Computed values

alpha-Al<sub>2</sub>O<sub>3</sub> in R-3c, no. 167 was studied in r2SCAN+rVV10, where its DFT (r2SCAN+rVV10) work of adhesion to the nickel (111) surface equals 1.68 J/m².